Ba2FeO3F (P4/nmm), (001) facet, top layer F, then Ba by r²SCAN+U → displacement of surface fluorine atoms away from the middle of the slab -0.15 angstrom
RhIrSb6 (C2/m) by r²SCAN+rVV10 → Sb 5p orbital occupancy per atom 3.2, mean energy of the filled antimony 5p states measured from the Fermi level -3.70 eV